First-principles data

formula	space group	system	theory	remark	result
Ba2LaS3	P-3m1	-	r²SCAN+rVV10	-	plasma frequency 2.86 eV; rms Fermi velocity 5.73 ×10⁵ m/s; resistivity times mean free path 35.0 ×10⁻¹⁶ Ω m²; lowest plasma frequency 1.55 eV; highest plasma frequency 3.33 eV; resistivity times mean free path along best axis 26.1 ×10⁻¹⁶ Ω m²
NaLiAg2Cl6	C2/c	-	r²SCAN+rVV10	-	states at the Fermi level 0.14 per eV per atom
ZrNb3Al2C2	P3m1	-	r²SCAN	metallic, and in good metals electrons carry most of the heat	electronic thermal conductivity by Wiedemann Franz at 300 K 24 W/(m K); bulk over shear modulus 1.47; longitudinal sound speed 7.28 km/s; transverse sound speed 4.34 km/s; mean sound speed 4.81 km/s; Debye temperature 578 K; minimum lattice thermal conductivity 1.5 W/(m K)
Hf3NbAl2C2	P3m1	substitutional lead impurity at the aluminum site (next to 6 Al, 3 Hf and 3 Nb), 1 in every 8 substituted	AM05	doubtful: it includes the strain energy of another functional's geometry	substitution energy 0.27 eV
Li2CaLa3Co3Cu3	C2	-	GGA-PBEsol	-	energy of formation 0.06 eV per atom
InSb3S6	R3m	-	HSE06+D3	-	volume 22.6 Å³ per atom
Na2AgRhCl6	R3	-	HSE	-	energy of formation -1.25 eV per atom
LaTiAu2Ga	I-4m2	-	GGA-PBEsol	-	lowest optical phonon at the zone centre (negative if imaginary) 71.37 cm⁻¹; resistivity from phonons at 300 K (in the basal plane) 71.89 μΩ cm; resistivity from phonons at 300 K (along c) 133.1 μΩ cm; electron-phonon coupling constant λ 0.483; electrons' mean free path at 300 K 2.675 nm
ZnMn2(PO4)2·H2O	P21/c	-	r²SCAN+U	-	distance to the next valence band of its spin 0.00 eV
Ca3Mn2Cu2Sb4	P-3m1	-	r²SCAN	-	log moment slope with log volume 0.19; hydrostatic bulk modulus 51.4 GPa
Ca2Au7Ga	P-4m2	-	r²SCAN	-	width of hyperbolic range 0.00 eV; mean interband ε2 from 800 to 2500 nm 44
K4ScNp3S8	R-3m	-	r²SCAN+rVV10	-	magnetisation 0.34 T
Fe2Pt3Cu2	Cmmm	-	r²SCAN	-	states at the Fermi level 0.55 per eV per atom
ZrZn/4H-SiC(0001) contact	-	-	r²SCAN	-	interface energy 1.60 J/m²
CuPtAsS2	Cmc21	-	HSE06 + spin-orbit coupling	-	undoped conductivity over relaxation time (300 K) 0.00038 ×10¹⁸ per Ω m s; undoped conductivity over relaxation time (600 K) 0.067 ×10¹⁸ per Ω m s; undoped conductivity over relaxation time (900 K) 0.51 ×10¹⁸ per Ω m s
ZrP2S7	Fddd	at T = 300 K	r²SCAN+rVV10	-	cubic forces at classical thermal displacements percent of harmonic 15; four phonon percent of heat carrying phonons scattering 6; tunnelling percent of conductivity 10
MgSn4	P21/c	-	r²SCAN	-	volume 28.6 Å³ per atom
BeSnSb2	I-42d	-	PET-OMAD-S (machine-learned potential)	-	volume 27.5 Å³ per atom
hexagonal La2O3	P-3m1	holes	HSE06 + spin-orbit coupling	-	Seebeck coefficient at 300 K (doping 1e+18 per cm³) 769 μV/K; Seebeck coefficient at 300 K (doping 1e+19 per cm³) 571 μV/K; Seebeck coefficient at 300 K (doping 1e+20 per cm³) 373 μV/K; Seebeck coefficient at 300 K (doping 1e+21 per cm³) 180 μV/K
β-NaFeO2-type MgSnN2	-	-	GGA-PBEsol	doubtful	mean electronic relative permittivity 6.192; long-wavelength refractive index (mean over directions) 2.488
La6RhIr2Pd	R3	-	r²SCAN	-	elastic constant (C15) 1.6 GPa
HfTiPtS6	Cm	-	rVV10	-	hole mass (harmonic mean over directions) 0.938 m_e
La5In3	I4/mcm	-	GGA-PBEsol	-	volume 31.0 Å³ per atom
Sr6Au5Sn	Immm	-	r²SCAN	-	electrons per atom (filled shells, Au 5d) 9.9; band centre from the Fermi level (filled shells, Au 5d) -4.46 eV; electrons per atom (filled shells, Sn 5s) 1.7; band centre from the Fermi level (filled shells, Sn 5s) -6.87 eV; electrons per atom (filled shells, Sn 5p) 4.1; band centre from the Fermi level (filled shells, Sn 5p) -1.22 eV